Computed values

Compound; Symmetry; Method; Result
ZrPd₂Au; #139; PET-OMat-S (machine-learned potential); "unit cell volume 136.3 Å³; number of formula units Z 2; volume per atom 17.03 Å³"
Sr2AuP; Fm-3m; BLYP; "unit cell volume 451.2 Å³; number of formula units Z 4"
SnSi₇; #35; SCAN+rVV10; "unit cell volume 362.0 Å³; number of formula units Z 2; volume per atom 22.62 Å³"
M-yttrium orthotantalate; #15; MACE-MPA-0 (machine-learned potential); "unit cell volume 303.9 Å³; number of formula units Z 4; volume per atom 12.66 Å³"
Cu2MnTe2; C2/c; r2SCAN+rVV10; "unit cell volume 925.6 Å³; number of atoms in the cell 40; volume per atom 23.14 Å³"
Bi₂STeCl₂; #156; rVV10; "unit cell volume 185.7 Å³; number of formula units Z 1"
Ba2ErTaO6; Fm-3m; MACE-MPA-0 (machine-learned potential); "unit cell volume 614.0 Å³; number of atoms in the cell 40"
tetragonal titanium(II) hydride; -; DFT-PBEsol; "unit cell volume 41.74 Å³; number of formula units Z 2"
Ta₅TiN₃; #8; DFT-PBE; "unit cell volume 239.0 Å³; number of formula units Z 2; volume per atom 13.28 Å³"
Mg3AlN3; P2/m; DFT-r2SCAN; "unit cell volume 164.9 Å³; number of formula units Z 2; volume per atom 11.78 Å³"
Y₄N₃; #139; DFT-PBEsol; unit cell volume (Z = 2) 231.1 Å³
W3NbS5Se3; P3m1; GFN1-xTB (tight binding); unit cell volume (Z = 1) 209.7 Å³
LiMn₃Te₄; #221; DFT-r2SCAN; unit cell volume (8 atoms) 193.5 Å³
Li₁₁Mg₂N₅; #194; DFT-r2SCAN; "unit cell volume (Z = 2) 326.9 Å³; volume per atom 9.080 Å³"
WC-type tantalum(IV) carbide; -; DFT-PBE; "unit cell volume 23.20 Å³; number of atoms in the cell 2; volume per atom 11.60 Å³"
PdCo3Ge4; Pm; PET-OMat-S (machine-learned potential); unit cell volume (Z = 1) 112.8 Å³
BaCa₃O₄; #65; DFT-r2SCAN; "unit cell volume 252.0 Å³; number of formula units Z 2"
Ag₆SiO₄(SO₄); #141; DFT-r2SCAN; unit cell volume (Z = 4) 867.8 Å³
Pb₂Dy₂O₇; #227; DFT-r2SCAN; "unit cell volume 1207 Å³; number of formula units Z 8; volume per atom 13.72 Å³"
W3IrPt2; P4/mmm; DFT-r2SCAN; unit cell volume (Z = 1) 90.98 Å³
MgInAlS₄; #74; vdW-DF3-opt2; unit cell volume (28 atoms) 570.4 Å³
alpha-bismuth orthotantalate; -; DFT-HSE06; "unit cell volume 333.4 Å³; number of formula units Z 4"
CdNiO₂; #156; DFT (LDA); "unit cell volume 50.65 Å³; number of formula units Z 1"
Hf4S5Se2Te; Cm; DFT-PBE; unit cell volume (24 atoms) 604.4 Å³
K₂Pd₃Se₄; #70; DFT-r2SCAN; "unit cell volume 1860 Å³; number of formula units Z 8; volume per atom 25.83 Å³"
HfGe; #63; vdW-DF-cx; "unit cell volume (8 atoms) 144.6 Å³; volume per atom 18.08 Å³"
Ti₅AgSn₃; #193; r2SCAN+rVV10; unit cell volume (18 atoms) 329.6 Å³
Sc₂Te₂Se; #36; r2SCAN+rVV10; "unit cell volume (Z = 8) 1108 Å³; volume per atom 27.69 Å³"
Zr3Ir2Si4; C2/m; DFT-r2SCAN; "unit cell volume 296.6 Å³; number of atoms in the cell 18"
CsSmSiS4; P212121; r2SCAN+rVV10; "unit cell volume 754.3 Å³; number of formula units Z 4"
Mg₂CdZnTe₂Se₂; #25; PBEsol+U; "unit cell volume 228.7 Å³; number of formula units Z 1"
HfCdGa2; P4/mmm; DFT-PBEsol; unit cell volume (4 atoms) 70.32 Å³